| crystal | symmetry | method | specific isochoric heat capacity cv at T = 298 K [J/(g K)] |
|---|---|---|---|
| MgIrF6 | P312 | r2SCAN | 0.494 |